DFT results

r²SCAN gives stephanite (Ag$_{5}$SbS$_{4}$) (remark: signs depend on the cell's orientation) a SHG coefficient d$_{33}$ of -29.9 pm/V, a SHG coefficient d$_{32}$ of -20.9 pm/V and a SHG coefficient d$_{31}$ of -5.59 pm/V.

r²SCAN gives monoclinic FeAsO4 [P21/c] a calculated density of 4.30 g/cm3, an E$_{compound}$ − E$_{competing}$ phases of -29 meV atom⁻¹ and an E$_{coh}$ of 4.61 eV per atom. Experimentally, FeAsO4 (P21/c) has a density of 4.32 g/cm³ (monoclinic, single crystal, specific gravity).

r²SCAN gives Be$_{2}$Cd$_{2}$SeTe$_{3}$ [Fmm2] (remark: without LO-TO splitting) a highest-frequency Γ mode without LO–TO splitting of 454 1/cm.

r²SCAN+rVV10 predicts that YNiIn [P$\bar{6}$2m] has a calculated density of 7.35 g/cm3, an E$_{compound}$ − E$_{competing}$ phases of 1 meV atom⁻¹, an E$_{coh}$ of 4.52 eV per atom and a Fermi-level density of states of 0.89 per eV per atom.

DD-r²SCANH predicts that C$_{14}$H$_{8}$Se$_{2}$ [P2$_{1}$/c] (at 3 gigapascals) has a calculated band gap E$_{g}$ of 3.78 eV.

r²SCAN+rVV10 gives CdSn$_{2}$S$_{3}$ [Imm2] a ΔE$_{f}$ of -0.53 eV per atom.

r²SCAN+U shifted to the HSE06 gap predicts that NaLi$_{2}$Fe(CO$_{3}$)(PO$_{4}$) [P2$_{1}$] has an optical absorption edge at 1 μm⁻¹ (direct transitions only) of 5.80 eV, a calculated energy difference ΔE (absorption onset minus band gap) of 1.58 eV, an optical absorption edge at 10 μm⁻¹ (direct transitions only) of 6.85 eV, an optical absorption coefficient for vertical transitions at a wavelength of 589 nm of 0.00 per μm and a η$_{max}$ of an ideal 0.5 μm thick solar cell (direct transitions only) of 0.0 %.

HSE predicts that K$_{2}$NaCuF$_{6}$ elpasolite has a calculated minimum direct band gap of 4.21 eV.

HSE gives RuSeS [Pmn2$_{1}$] a calculated minimum direct band gap of 2.09 eV and a calculated E$_{g}$^SOC of 1.51 eV.

r²SCAN predicts that KCeON [R3m] has an average volume per atom of 17.8 A^3/atom.

r²SCAN gives Y$_{7}$Ir$_{2}$Se$_{2}$ [Imm2] a Bader volume averaged over Y sites of 18.9 Å³, a Bader volume averaged over Ir sites of 39.5 Å³ and a Bader volume averaged over Se sites of 32.5 Å³.

r²SCAN+rVV10 predicts that F$\bar{4}$3m GaN(100) on an I4/mmm Rb$_{2}$CaH$_{4}$(001) substrate has a work of interfacial separation of 1.79 J/m2, a shortest film–substrate distance of 1.69 Å and an interface dipole of 3.22 eV.

r²SCAN predicts that TaFe$_{2}$Pd$_{9}$ [P4/mmm] has a largest sphere-integrated spin magnetisation of 3.64 Bohr magnetons.

r²SCAN with HSE06 band edges gives interstitial O in Sr2Sc2(B2O5)(BO3)2 [P-1] (in the growth that favours it most) (remark: further charges may be stable) a defect formation enthalpy with the Fermi energy at midgap of 0.63 eV.

r²SCAN gives Pt(311) contact on GaN(10$\bar{1}$0) with Ga replaced by Zn at the interface (sheet concentration of 2.02×10¹⁴ atoms/cm²) (remark: an idealized interface; this method failed its lab check on Si and Ge) an n-SBH shift relative to the undoped interface of 0.22 eV.

r²SCAN+rVV10 gives a-TiO$_{2}$–SiO$_{2}$ (64 mol% TiO$_{2}$, 36 mol% SiO$_{2}$) (remark: a learned potential made the glass) a mass density (ρ) of 3.217 g/cm3, a Young's modulus of 93.210 GPa, a cation coordination number (mean) of 4.825, an avg. bond length of 1.828 Å and a formation energy of -3.151 eV per atom.

r²SCAN+SOC gives Y$_{3}$Ni$_{7}$Rh$_{2}$ [R$\bar{3}$m] an orbital moment per Rh atom (M ∥ c) of 0.055 Bohr magnetons.

r²SCAN predicts that YMg14Nb [Amm2] has a DOS at the Fermi level of 0.45 per eV per atom.

HSE predicts that Y at the Al position (Y$_{\mathrm{Al}}$) in wurtzite AlN has a net spin magnetic moment m$_{s}$ at defect charge +1 of 1 Bohr magnetons and a net spin magnetic moment m$_{s}$ at defect charge 0 of 0 Bohr magnetons.

r²SCAN predicts that Li$_{3}$AmO$_{4}$ [I4/mmm] has an electron effective mass m$_{n}$* (density of states) of 27 m0, a N$_{c}$ at room temperature of 3.5e+21 cm⁻³, a splitting between the lowest CB and the next like-spin CB of 0.00 eV, an effective mass of holes of 8.7 m0, a hole density-of-states effective mass of 14 m0 and an effective density of states in the valence band at room temperature of 1.3e+21 cm⁻³.

r²SCAN gives LiNd2IrO6 [P21/c] a Pugh's ductility index (B/G) of 2.18, a compressional wave velocity of 4.96 km s⁻¹, a transverse sound velocity of 2.65 km s⁻¹, an average acoustic velocity of 2.96 km s⁻¹, a T$_{Debye}$ of 384 K and a minimum lattice thermal conductivity of 1.1 W/(m K).

r²SCAN predicts that delafossite CuScO$_{2}$ [R$\bar{3}$m] has a K$_{0}$ of 150 GPa.

mBEEF predicts that NbW$_{3}$Se$_{7}$Te [P3m1] has a calculated band gap E$_{g}$ of 0.00 eV.

r²SCAN gives YbNi$_{2}$Si$_{2}$ [I4/mmm] (+0.75% isotropic strain within the (100) plane) an average volume per atom of 14.8 A^3/atom.

r²SCAN+rVV10 gives P4$_{2}$/ncm AuI(001) on a Fd$\bar{3}$m Ge(100) substrate a work of interfacial separation of 0.323 J/m2, a shortest film–substrate distance of 3.00 Å and an interface dipole of -0.649 eV.

r²SCAN gives La$_{12}$YAl$_{3}$ [P4/mmm] a modulus of rigidity of 20.1 GPa, a Young's modulus of 50.5 GPa, a Poisson's ratio ν of 0.26, a calculated density of 5.90 g/cm3, a bulk modulus under hydrostatic loading of 35.0 GPa and a universal anisotropic index of 0.31.

r²SCAN+rVV10 gives BaS3 [Aea2] an E above hull of 54 meV atom⁻¹, an E$_{coh}$ of 4.13 eV per atom and a calculated density of 3.49 g/cm3. Experiment gives BaS3 (P-421m) a density of 3.94 g/cm³ (single crystal, X-ray density, X-ray diffraction).

HISS gives GaAlBAs$_{3}$ [Imm2] an electron effective mass m* of 0.35 m0.

phonons alone in r²SCAN, at 300 K gives Pd$_{13}$Te$_{3}$ [Fd$\bar{3}$m] a mean free path of conduction electrons at room temperature with the r2SCAN meta-GGA of 3.6 nm.

r²SCAN+rVV10 predicts that RbTlBeBr$_{4}$ [P2$_{1}$/m] has an average volume per atom of 30.9 A^3/atom.

r²SCAN shifted to the HSE06 gap gives Bi$_{4}$V$_{2}$O$_{11}$ [P2$_{1}$/c] a long-wavelength refractive index of 2.33, an ε$_{∞}$ of 5.43, a real refractive index (589 nm) of 2.44, a static electronic birefringence of 0.030, a birefringence at a wavelength of 589 nm of 0.039 and a ν$_{d}$ of 17. As measured, Bi2VO5.5 (alloy) has a refractive index of 2.42 (visible range, exact wavelength not stated; sol-gel film annealed at 650 C, spectroscopic ellipsometry).

r²SCAN predicts that HfZr$_{2}$Al [P4/mmm] has a size of the Zr NMR quadrupolar coupling C$_{Q}$ of 1.06 MHz, a highest Zr NQR frequency of 0.307 MHz, an electric field gradient V$_{zz}$ at Al of -0.18 ×10²¹ V/m², a (V$_{xx}$ − V$_{yy}$)/V$_{zz}$ at the Al site of 0.00, a size of the Al NMR quadrupolar coupling C$_{Q}$ of 0.639 MHz and a highest Al NQR frequency of 0.192 MHz.